Crystal; Functional; Remark; Result
Pb(111)/BaO(001); r²SCAN+rVV10 with HSE06 band edges; -; Schottky barrier height for electrons 1.43 eV
film of ScAu on diamond(001); r²SCAN with HSE06 band edges; this method failed its lab check; "Schottky barrier height for electrons 4.37 eV; Schottky barrier height for holes 0.93 eV"
Ba3Nb2O8(01-12) contacted by CuMnAs(100); r²SCAN+rVV10 with HSE06 band edges; this method failed a lab check: a barrier's change between two metals on one substrate; "Schottky barrier height for electrons 1.76 eV; Schottky barrier height for holes 4.43 eV"
Ag(111) on MoO3(100) (molybdite structure); r²SCAN+rVV10 with HSE06 band edges; -; Schottky barrier height for electrons 0.400 eV
monoclinic HfO2(10-1) contacted by As(0001); r²SCAN+rVV10 with HSE06 band edges; this method failed a lab check: a barrier's change between two metals on one substrate; "Schottky barrier height for electrons 2.60 eV; Schottky barrier height for holes 3.06 eV"
Zn0.9Mg0.1O/GaN interface; r²SCAN with hybrid band edges; "a learned potential made the glass; this method failed a lab check: barrier for electrons"; ΔEc (insulator relative to the semiconductor) -0.449 eV
PtSe2 monolayer supported on Ru(10-10); r²SCAN+rVV10 with HSE06 band edges; "the sheet didn't stay whole; this method failed a lab check: a barrier's change between two contacts, against spectra"; "Schottky barrier height for electrons 1.261 eV; Schottky barrier height for holes 0.48 eV"
LaBr3(10-10) contacted by Ta2N(0001); r²SCAN+rVV10 with HSE06 band edges; this method failed a lab check: a barrier's change between two metals on one substrate; "Schottky barrier height for electrons 1.53 eV; Schottky barrier height for holes 2.87 eV"
NiBi2 on InAlAs2(001); r²SCAN with HSE06 band edges; this method failed its lab check; "Schottky barrier height for electrons 0.55 eV; Schottky barrier height for holes 0.81 eV"
Sc0.8Si0.2O1.6/GaN interface; r²SCAN with hybrid band edges; "a learned potential made the glass; this method failed a lab check: barrier for electrons"; ΔEc (insulator relative to the semiconductor) 2.27 eV
ZnWO4(010) contacted by W5Si3(100); r²SCAN+rVV10 with HSE06 band edges; this method failed a lab check: a barrier's change between two metals on one substrate; "Schottky barrier height for electrons 0.33 eV; Schottky barrier height for holes 4.01 eV"
film of Rh2Si on InP(001); r²SCAN with HSE06 band edges; "this method failed a lab check: a barrier's change between two contacts on one III–V crystal; this method failed a lab check: a barrier's change between two nitrides or other such compounds on Si or Ge"; "Schottky barrier height for electrons 0.437 eV; Schottky barrier height for holes 0.899 eV"
YScO3(001) contacted by HfN(100); r²SCAN+rVV10 with HSE06 band edges; this method failed a lab check: a barrier's change between two metals on one substrate; "Schottky barrier height for electrons 2.01 eV; Schottky barrier height for holes 4.29 eV"
In(101)/LaOCl(001); r²SCAN+rVV10 with HSE06 band edges; -; Schottky barrier height for electrons 1.39 eV
film of Ta2AlC on AlP(001); r²SCAN with HSE06 band edges; this method failed its lab check; "Schottky barrier height for electrons 0.46 eV; Schottky barrier height for holes 1.80 eV"
MoSi2N4 monolayer supported on Ta2Se; r²SCAN+rVV10 with HSE06 band edges; this method failed a lab check: a barrier's change between two contacts, against spectra; "Schottky barrier height for electrons 0.254 eV; Schottky barrier height for holes 2.123 eV"
CdAs2(100) contacted by Ru(0001); r²SCAN+rVV10 with HSE06 band edges; this method failed a lab check: a barrier's change between two metals on one substrate; "Schottky barrier height for electrons -0.138 eV; Schottky barrier height for holes 1.05 eV"
MoTe2 monolayer supported on W(100); r²SCAN+rVV10 with HSE06 band edges; "the sheet didn't stay whole; this method failed a lab check: a barrier's change between two contacts, against spectra"; "Schottky barrier height for electrons 0.708 eV; Schottky barrier height for holes 0.668 eV"
V(110) on Zr-ended CaZrO3(010) (orthorhombic perovskite structure); r²SCAN+rVV10 with HSE06 band edges; -; Schottky barrier height for electrons 1.67 eV
Sr3V2O8(0001) contacted by TiIr3(111); r²SCAN+rVV10 with HSE06 band edges; this method failed a lab check: a barrier's change between two metals on one substrate; "Schottky barrier height for electrons 1.11 eV; Schottky barrier height for holes 4.12 eV"
Im-3m Fe(100) on Pm-3m KMgF3(100); r²SCAN+rVV10 with HSE06 band edges; this method failed a lab check: a barrier's change between two metals on one substrate; "Schottky barrier height for electrons 2.83 eV; Schottky barrier height for holes 6.97 eV"
Ag(111) on Zr-ended SrZrO3(010) (orthorhombic perovskite structure); r²SCAN+rVV10 with HSE06 band edges; -; Schottky barrier height for electrons 2.03 eV
Hf2Cu on Ge(001); r²SCAN with HSE06 band edges; this method failed its lab check; "Schottky barrier height for electrons 0.51 eV; Schottky barrier height for holes 0.15 eV"
film of NiSi2 on BAs(110); r²SCAN with HSE06 band edges; "this method failed a lab check: a barrier's change between two contacts on one III–V crystal; this method failed a lab check: a barrier's change between two nitrides or other such compounds on Si or Ge"; "Schottky barrier height for electrons 1.15 eV; Schottky barrier height for holes 0.610 eV"
P-31c Ti3O(10-10) on P21/c La2Si2O7(001); r²SCAN+rVV10 with HSE06 band edges; this method failed a lab check: a barrier's change between two metals on one substrate; "Schottky barrier height for electrons 2.37 eV; Schottky barrier height for holes 4.58 eV"
Pm-3m NdHg(100) on Amm2 BaTiO3(010); r²SCAN+rVV10 with HSE06 band edges; "this method failed a lab check: a barrier's change between two metals on one substrate; 4f levels left out"; "Schottky barrier height for electrons 0.107 eV; Schottky barrier height for holes 3.41 eV"
ZrAs on AlGaN2(10-10); r²SCAN with HSE06 band edges; this method failed its lab check; "Schottky barrier height for electrons 0.77 eV; Schottky barrier height for holes 3.41 eV"
film of MgY on In2AsP(110); r²SCAN with HSE06 band edges; this method failed its lab check; "Schottky barrier height for electrons -0.47 eV; Schottky barrier height for holes 1.22 eV"
Pbcn W2C(010) on Immm CsO(011); r²SCAN+rVV10 with HSE06 band edges; this method failed a lab check: a barrier's change between two metals on one substrate; "Schottky barrier height for electrons 2.47 eV; Schottky barrier height for holes 0.75 eV"
rhombohedral Al2O3(0001) contacted by cubic La(111), coincidence cell 2; r²SCAN+rVV10 with HSE06 band edges; this method failed a lab check: a barrier's change between two metals on one substrate; "Schottky barrier height for electrons 3.46 eV; Schottky barrier height for holes 4.74 eV"
α-In2Se3 monolayer (octahedral In down) supported on TiS2; r²SCAN+rVV10 with HSE06 band edges; this method failed a lab check: a barrier's change between two contacts, against spectra; "Schottky barrier height for electrons 0.475 eV; Schottky barrier height for holes 1.063 eV"
monolayer MoTe2 on As(0001); r²SCAN+rVV10 with HSE06 band edges; this method failed a lab check: a barrier's change between two contacts, against spectra; "Schottky barrier height for electrons 0.460 eV; Schottky barrier height for holes 0.916 eV"